{"compound": "ThCr2Si2-type SmCo2Si2", "method": "DFT (r2SCAN)", "remark": "4f levels left out", "calculated electronic band gap [eV]": 0.00}
{"compound": "BaCaBe4N4", "space_group": "P4/mcc", "method": "hybrid DFT (HSE06)", "calculated electronic band gap [eV]": 2.81}